First-principles data

formula  symmetry  system  theory  remark  result
Al2 Ba1 O6 Te1  C2/c, no. 15  -  r2SCAN  -  average on-site IFC (Ba) 145 N/m; average on-site IFC (Al) 405 N/m; average on-site IFC (Te) 439 N/m; average on-site IFC (O) 234 N/m
Cd1 Mg1 Se2 Te1 Zn1  Cmc2$_{1}$, no. 36  -  GLLB-SC  -  electron band mass 0.15 mₑ
Hg1 Mg1 S2  Pmn2$_{1}$, no. 31  -  HSE06, with r2SCAN's spin-orbit correction  -  computed absorber band gap in the cell 1.87 eV
Ga8As7N  F-43m  -  r2SCAN  metallic, and in good metals electrons carry most of the heat  bulk-to-shear modulus ratio 1.64; longitudinal speed of sound 5.10 km/s; shear wave velocity 2.95 km/s; average acoustic velocity 3.28 km/s; characteristic Debye temperature Θ 353 K; minimal lattice thermal conductivity (k$_{min}$) 0.80 W/(m K)
Ga$_{0.5625}$Al$_{0.4375}$Sb/AlSb$_{0.875}$As$_{0.125}$ heterojunction, strained to InAs (001)  -  -  HSE06+SOC  -  electron barrier from Ga0.5625Al0.4375Sb into AlSb0.875As0.125 0.0543 eV; hole barrier from Ga0.5625Al0.4375Sb into AlSb0.875As0.125 0.329 eV; computed E$_{g}$(Ga0.5625Al0.4375Sb) 1.11 eV; computed E$_{g}$(AlSb0.875As0.125) 1.50 eV
Eu1 Ga1 H1 Sn1  P3m1, no. 156  -  r2SCAN  -  shortest Ga–H bond length 1.73 Å; shortest Eu–H bond length 2.56 Å; shortest Ga–Sn bond length 2.65 Å
3R-tantalum carbosulfide  R$\bar{3}$m, no. 166  -  r2SCAN+rVV10  -  EFG V$_{zz}$ (S) -1.67 ×10²¹ V/m²; asymmetry parameter of the electric field gradient at S 0.00; S quadrupolar coupling constant C$_{Q}$ (absolute value) 2.81 MHz; highest ν$_{NQR}$(S) 1.40 MHz
film of Zr$_{3}$Ge(110) (P4$_{2}$/n) on MoO$_{3}$(100) (Pnma)  -  -  r2SCAN+rVV10  this method failed a lab check: work of separation  ideal work of separation (W$_{sep}$) 4.91 J/m^2
sphalerite-type cadmium(II) telluride  -  nearest-neighbor $\mathrm{Va_{Te}}$–$\mathrm{H_{i}}$ pair  HSE06  -  metastable (-/0) CTL above the VBM 0.99 eV; metastable (-/0) CTL below the CBM 0.53 eV
Ca3 O12 Si3 V2  P$\bar{1}$, no. 2  -  r2SCAN+U  -  electron band mass 15.00 mₑ
Mg1 Zn5 Zr6  Immm, no. 71  -  r2SCAN  -  resistivity × MFP, worst axis 61.0 ×10⁻¹⁶ Ω m²
Au1 F12 Sb2  P$\bar{1}$, no. 2  neutral $\mathrm{Cu_{i}}$ defect, 30-atom host supercell  LDA  -  density of states within about 0.4 eV of the Fermi energy 0.211 states/eV per atom; spin polarisation of the electronic states near the Fermi level -37.13 %; net spin magnetisation per cell 0.990 Bohr magnetons; highest spin magnetic moment among all atomic sites 0.362 Bohr magnetons
La3 Sc2 Zn3  Immm, no. 71  -  r2SCAN  -  resistivity × MFP, worst axis 59.1 ×10⁻¹⁶ Ω m²
Fe1 Pt4 Ru3  I4/mmm, no. 139  -  MACE-MPA-0 (machine-learned potential)  not the ground state  V/N 14.6 Å³ per atom
Co5Pt2  C2/m  -  PBEsol  -  net magnetic moment μ 1.33 μB/atom
Ce1 Cs1 Se3 Sn1  P2$_{1}$/m, no. 11  -  r2SCAN+rVV10  -  formation energy relative to the convex hull 23 meV per atom; cohesive energy of the solid 4.27 eV per atom; calculated density 4.79 g/cm3; spin-orbit-corrected formation energy per atom -1.482 eV per atom